DFT results

C16H15ClN2O in P-1 | r2SCAN+rVV10 shifted to the HSE06 gap | n at 589 nm along the indicatrix axis 46° from the crystallographic c axis 1.55 | refractive index at 589 nm in a direction 31° from the a axis 1.96 | refractive index at 589 nm in a direction 44° from the b axis 2.69
GdErAg2S4 in Cmm2 | r2SCAN shifted to the HSE06 gap | n (E ∥ a, λ = 589 nm) 2.83 | refractive index nb at 589 nm 2.83 | n (E ∥ c, λ = 589 nm) 2.74